{"compound": "Fr2CaH4", "space_group": "I4/mmm, tetragonal", "method": "r²SCAN", "heat capacity at 50 K and constant volume [J/(mol K)]": 51.1, "heat capacity at 100 K and constant volume [J/(mol K)]": 68.6, "heat capacity at 200 K and constant volume [J/(mol K)]": 96.6, "heat capacity at 298 K and constant volume [J/(mol K)]": 120.4, "heat capacity at 600 K and constant volume [J/(mol K)]": 154.0, "heat capacity at 1000 K and constant volume [J/(mol K)]": 166.6}
{"compound": "ThCr2Si2-type YIr2Si2", "method": "r²SCAN", "heat capacity at 50 K and constant volume [J/(mol K)]": 27.0, "heat capacity at 100 K and constant volume [J/(mol K)]": 62.5, "heat capacity at 200 K and constant volume [J/(mol K)]": 97.5, "heat capacity at 298 K and constant volume [J/(mol K)]": 110.5, "heat capacity at 600 K and constant volume [J/(mol K)]": 121.0, "heat capacity at 1000 K and constant volume [J/(mol K)]": 123.5}
{"compound": "HgP2", "space_group": "Pna2_1, orthorhombic", "method": "r²SCAN", "heat capacity at 50 K and constant volume [J/(mol K)]": 23.7, "heat capacity at 100 K and constant volume [J/(mol K)]": 38.7, "heat capacity at 200 K and constant volume [J/(mol K)]": 58.2, "heat capacity at 298 K and constant volume [J/(mol K)]": 66.0, "heat capacity at 600 K and constant volume [J/(mol K)]": 72.3, "heat capacity at 1000 K and constant volume [J/(mol K)]": 73.8}
{"compound": "BaCu2V2O8", "space_group": "I-42d, tetragonal", "method": "r²SCAN", "heat capacity at 50 K and constant volume [J/(mol K)]": 47, "heat capacity at 100 K and constant volume [J/(mol K)]": 116, "heat capacity at 200 K and constant volume [J/(mol K)]": 200, "heat capacity at 298 K and constant volume [J/(mol K)]": 246, "heat capacity at 600 K and constant volume [J/(mol K)]": 298, "heat capacity at 1000 K and constant volume [J/(mol K)]": 313}
{"compound": "NaSr3BiO6", "space_group": "R-3c, rhombohedral", "method": "r²SCAN", "heat capacity at 50 K and constant volume [J/(mol K)]": 48, "heat capacity at 100 K and constant volume [J/(mol K)]": 122, "heat capacity at 200 K and constant volume [J/(mol K)]": 201, "heat capacity at 298 K and constant volume [J/(mol K)]": 234, "heat capacity at 600 K and constant volume [J/(mol K)]": 263, "heat capacity at 1000 K and constant volume [J/(mol K)]": 271}
{"compound": "perovskite CuSeO3", "method": "r²SCAN", "heat capacity at 50 K and constant volume [J/(mol K)]": 17.0, "heat capacity at 100 K and constant volume [J/(mol K)]": 43.5, "heat capacity at 200 K and constant volume [J/(mol K)]": 77.5, "heat capacity at 298 K and constant volume [J/(mol K)]": 96.0, "heat capacity at 600 K and constant volume [J/(mol K)]": 115.5, "heat capacity at 1000 K and constant volume [J/(mol K)]": 121.0, "observed": "CuSeO3 (orthorhombic, Pbca): heat capacity = 97.8 J/(mol K) (298 K)"}
{"compound": "spinel Co2MnS4", "method": "r²SCAN", "heat capacity at 50 K and constant volume [J/(mol K)]": 17.5, "heat capacity at 100 K and constant volume [J/(mol K)]": 65.1, "heat capacity at 200 K and constant volume [J/(mol K)]": 128.1, "heat capacity at 298 K and constant volume [J/(mol K)]": 150.5, "heat capacity at 600 K and constant volume [J/(mol K)]": 168.0, "heat capacity at 1000 K and constant volume [J/(mol K)]": 172.2}
{"compound": "Sr2YOsO6", "space_group": "P21/c", "method": "r²SCAN", "heat capacity at 50 K and constant volume [J/(mol K)]": 40, "heat capacity at 100 K and constant volume [J/(mol K)]": 99, "heat capacity at 200 K and constant volume [J/(mol K)]": 169, "heat capacity at 298 K and constant volume [J/(mol K)]": 202, "heat capacity at 600 K and constant volume [J/(mol K)]": 235, "heat capacity at 1000 K and constant volume [J/(mol K)]": 244}
{"compound": "BaMn(SeO4)2", "space_group": "R-3, rhombohedral", "method": "r²SCAN+U", "heat capacity at 50 K and constant volume [J/(mol K)]": 58, "heat capacity at 100 K and constant volume [J/(mol K)]": 118, "heat capacity at 200 K and constant volume [J/(mol K)]": 186, "heat capacity at 298 K and constant volume [J/(mol K)]": 224, "heat capacity at 600 K and constant volume [J/(mol K)]": 272, "heat capacity at 1000 K and constant volume [J/(mol K)]": 289}
{"compound": "KPO3NH3", "space_group": "P2_1/c, monoclinic", "method": "r²SCAN", "heat capacity at 50 K and constant volume [J/(mol K)]": 25.2, "heat capacity at 100 K and constant volume [J/(mol K)]": 55.8, "heat capacity at 200 K and constant volume [J/(mol K)]": 91.8, "heat capacity at 298 K and constant volume [J/(mol K)]": 115.2, "heat capacity at 600 K and constant volume [J/(mol K)]": 158.4, "heat capacity at 1000 K and constant volume [J/(mol K)]": 186.3}
{"compound": "CaMn3Cl8", "space_group": "R-3m, rhombohedral", "method": "r²SCAN+U+rVV10", "heat capacity at 50 K and constant volume [J/(mol K)]": 84, "heat capacity at 100 K and constant volume [J/(mol K)]": 187, "heat capacity at 200 K and constant volume [J/(mol K)]": 262, "heat capacity at 298 K and constant volume [J/(mol K)]": 281, "heat capacity at 600 K and constant volume [J/(mol K)]": 295, "heat capacity at 1000 K and constant volume [J/(mol K)]": 298}
{"compound": "Zn2Sn2Sb3As", "space_group": "C2, monoclinic", "method": "r²SCAN+rVV10", "heat capacity at 50 K and constant volume [J/(mol K)]": 80.0, "heat capacity at 100 K and constant volume [J/(mol K)]": 143.2, "heat capacity at 200 K and constant volume [J/(mol K)]": 181.6, "heat capacity at 298 K and constant volume [J/(mol K)]": 191.2, "heat capacity at 600 K and constant volume [J/(mol K)]": 197.6, "heat capacity at 1000 K and constant volume [J/(mol K)]": 198.4}
{"compound": "Er2O2Se", "space_group": "P-3m1", "method": "r²SCAN", "heat capacity at 50 K and constant volume [J/(mol K)]": 26.0, "heat capacity at 100 K and constant volume [J/(mol K)]": 59.0, "heat capacity at 200 K and constant volume [J/(mol K)]": 92.5, "heat capacity at 298 K and constant volume [J/(mol K)]": 107.0, "heat capacity at 600 K and constant volume [J/(mol K)]": 119.5, "heat capacity at 1000 K and constant volume [J/(mol K)]": 123.0}
{"compound": "claudetite I (As2O3)", "method": "r²SCAN+rVV10", "heat capacity at 50 K and constant volume [J/(mol K)]": 22.5, "heat capacity at 100 K and constant volume [J/(mol K)]": 45.0, "heat capacity at 200 K and constant volume [J/(mol K)]": 76.5, "heat capacity at 298 K and constant volume [J/(mol K)]": 94.5, "heat capacity at 600 K and constant volume [J/(mol K)]": 115.0, "heat capacity at 1000 K and constant volume [J/(mol K)]": 121.0, "observed": "heat capacity = 22.86 cal/(mol K) (monoclinic, stable, 298 K)"}
{"compound": "γ′-Ni3Al", "method": "r²SCAN", "heat capacity at 50 K and constant volume [J/(mol K)]": 11.6, "heat capacity at 100 K and constant volume [J/(mol K)]": 45.2, "heat capacity at 200 K and constant volume [J/(mol K)]": 78.8, "heat capacity at 298 K and constant volume [J/(mol K)]": 89.2, "heat capacity at 600 K and constant volume [J/(mol K)]": 97.2, "heat capacity at 1000 K and constant volume [J/(mol K)]": 98.8, "observed": "heat capacity = 100 J/(mol K)"}
{"compound": "LiSr2(CN2)Br3", "space_group": "Fd-3m, cubic", "method": "r²SCAN", "heat capacity at 50 K and constant volume [J/(mol K)]": 79.2, "heat capacity at 100 K and constant volume [J/(mol K)]": 135.0, "heat capacity at 200 K and constant volume [J/(mol K)]": 174.6, "heat capacity at 298 K and constant volume [J/(mol K)]": 189.9, "heat capacity at 600 K and constant volume [J/(mol K)]": 207.0, "heat capacity at 1000 K and constant volume [J/(mol K)]": 216.0}